orthorhombic CoMg<sub>2</sub>RhSb<sub>2</sub> in #72; DFT-r2SCAN; C44 28.2 GPa; C55 57.3 GPa; C66 27.2 GPa
orthorhombic CuV<sub>3</sub> in #65; DFT-r2SCAN; C44 62.9 GPa; C55 88.0 GPa; C66 37.0 GPa